First-principles data

Task: estimate the phonons alone in r2SCAN, at 300 K result for Ti<sub>4</sub>GaN<sub>2</sub> (titanium gallium nitride) (space group Cmcm).
Answer: electronic mean free path ℓ at room temperature from r²SCAN, with any spin–orbit coupling correction included 5.4 nm and phonon contribution to the electrical resistivity at room temperature at the r2SCAN level, with any spin-orbit coupling (SOC) correction included 35.72 μΩ·cm

Q: What does the Boltzmann equation for a metal (on r2SCAN's electron-phonon coupling, with PBEsol's spin-orbit correction) give for MgSn<sub>2</sub>Sb<sub>2</sub> (magnesium tin antimonide) (space group Cmc2<sub>1</sub>)?
A: The electronic mean free path ℓ at room temperature from r²SCAN, with any spin–orbit coupling correction included is 4.3 nm, the phonon contribution to the electrical resistivity at room temperature at the r2SCAN level, with any spin-orbit coupling (SOC) correction included is 199.86 μΩ·cm, the r2SCAN resistivity of a square wire of width 8 nm at room temperature, including any spin-orbit correction is 172.3 μΩ·cm, the r2SCAN Drude scattering time τ of electrons at room temperature, including any SOC correction is 7.5 fs, the ratio of the resistivity along the least conductive direction to that along the most conductive is 3.59 and the e-ph-limited resistivity at room temperature, minimised over current direction is 127.95 μΩ·cm.

Task: estimate the phonons alone in r2SCAN, at 300 K result for Pd5AlP (space group P4/mmm).
Answer: electronic mean free path ℓ at room temperature from r²SCAN, with any spin–orbit coupling correction included 24.0 nm and phonon-limited electrical resistivity at room temperature 14.83 μΩ·cm

Task: estimate the phonons alone in r2SCAN, at 300 K result for ordered Zr<sub>0.2</sub>Ti<sub>0.8</sub>C (space group C2/m).
Answer: electronic mean free path ℓ at room temperature from r²SCAN, with any spin–orbit coupling correction included 19.2 nm and phonon-limited electrical resistivity at room temperature 14.82 μΩ·cm

Q: What does phonons alone in r2SCAN, at 300 K give for Ti<sub>3</sub>SiN<sub>2</sub> (space group P6<sub>3</sub>/mmc)?
A: The electronic mean free path ℓ at room temperature from r²SCAN, with any spin–orbit coupling correction included is 3.5 nm and the phonon contribution to the electrical resistivity at room temperature at the r2SCAN level, with any spin-orbit coupling (SOC) correction included is 52.71 μΩ·cm.